Simulation summary

crystal & space group & theory & result \\
\hline
ordered GeS$_{0.5}$Te$_{0.5}$ & Pm, no. 6 & MACE-MPA-0 (machine-learned potential) & cell volume V (4 atoms) 100.8 Å³ \\
Ag$_2$InBS$_4$ & I-4, no. 82 & r²SCAN & cell volume V (16 atoms) 323.5 Å³ \\